{"formula": "Fe7C3", "sg": "Pnma", "xc": "vdW-DF-cx", "unit cell volume (Z = 4) [Å³]": 351.6}
{"formula": "Al2CO", "sg": "P-6m2", "xc": "PBEsol", "volume of the conventional unit cell [Å³]": 42.05, "number of formula units Z": 1}